{"compound": "W2Zn2SrBa3O12", "space_group": "#160", "system": "Li_Sr defect", "method": "r2SCAN with HSE06 band edges", "remark": "further charges may be stable", "(+1/-1) thermodynamic transition level above the valence band edge [eV]": 0.79, "(+1/-1) thermodynamic transition level below the conduction band edge [eV]": 3.70}
{"compound": "barium scandium telluride (BaSc2Te4)", "space_group": "#62", "system": "H_i defect", "method": "HSE06 hybrid DFT", "(+1/-1) thermodynamic transition level above the valence band edge [eV]": 0.66, "(+1/-1) thermodynamic transition level below the conduction band edge [eV]": 0.38}
{"compound": "X1-YSO", "system": "Si_i defect", "method": "HSE06 hybrid DFT", "(+4/+2) thermodynamic transition level above the valence band edge [eV]": 3.31, "(+4/+2) thermodynamic transition level below the conduction band edge [eV]": 3.21, "(+2/-2) thermodynamic transition level above the valence band edge [eV]": 4.90, "(+2/-2) thermodynamic transition level below the conduction band edge [eV]": 1.61, "(-2/-3) thermodynamic transition level above the valence band edge [eV]": 5.91, "(-2/-3) thermodynamic transition level below the conduction band edge [eV]": 0.61}
{"compound": "magnesium tantalum nitride (Mg2TaN3)", "space_group": "#12", "system": "N_i defect", "method": "HSE06 hybrid DFT", "(+2/+1) thermodynamic transition level above the valence band edge [eV]": 0.65, "(+2/+1) thermodynamic transition level below the conduction band edge [eV]": 1.48, "(+1/-1) thermodynamic transition level above the valence band edge [eV]": 1.28, "(+1/-1) thermodynamic transition level below the conduction band edge [eV]": 0.85}
{"compound": "CaAg2O4", "space_group": "I41/a", "system": "interstitial O", "method": "HSE06 hybrid DFT", "(+1/0) thermodynamic transition level above the valence band edge [eV]": 0.61, "(+1/0) thermodynamic transition level below the conduction band edge [eV]": 1.87}
{"compound": "HfBaSi3O9", "space_group": "#188", "system": "N_O defect, Wyckoff position 6k (0.42, 0.28, 0.25)", "method": "DD-RSH-CAM", "(0/-1) thermodynamic transition level above the valence band edge [eV]": 4.40, "(0/-1) thermodynamic transition level below the conduction band edge [eV]": 4.43}
{"compound": "Cu2BaGeSe4", "space_group": "#152", "system": "Cr_Cu defect", "method": "r2SCAN+rVV10 with HSE06 band edges", "(+1/0) thermodynamic transition level above the valence band edge [eV]": 0.68, "(+1/0) thermodynamic transition level below the conduction band edge [eV]": 0.99}
{"compound": "Ag4P2S7", "space_group": "C2/c", "system": "interstitial Ag", "method": "r2SCAN with HSE06 band edges", "(+1/-1) thermodynamic transition level above the valence band edge [eV]": 1.75, "(+1/-1) thermodynamic transition level below the conduction band edge [eV]": 1.15}
{"compound": "Zr2SeS3", "space_group": "C2/m", "system": "N on S's site, site 4i at 0.37 0 0.05", "method": "r2SCAN+rVV10 with HSE06 band edges", "(0/-1) thermodynamic transition level above the valence band edge [eV]": 0.01, "(0/-1) thermodynamic transition level below the conduction band edge [eV]": 1.33}
{"compound": "2H-tungsten diselenide", "system": "O_Se–H_i complex", "method": "r2SCAN meta-GGA", "(+1/0) thermodynamic transition level above the valence band edge [eV]": 0.99, "(0/-1) thermodynamic transition level above the valence band edge [eV]": 1.16}
{"compound": "wurtzite gallium(III) nitride", "space_group": "#186", "system": "C_N–Li_Ga complex", "method": "r2SCAN meta-GGA", "remark": "C_N–Li_Ga can rearrange into a lower defect", "(+1/-2) thermodynamic transition level above the valence band edge [eV]": 0.82}
{"compound": "Ge2S3", "space_group": "#62", "system": "P_S defect, Wyckoff 4c, x = 0.03, y = 0.25, z = 0.4", "method": "r2SCAN+rVV10 with HSE06 band edges", "remark": "further charges may be stable", "(+1/-1) thermodynamic transition level above the valence band edge [eV]": 0.08, "(+1/-1) thermodynamic transition level below the conduction band edge [eV]": 0.91}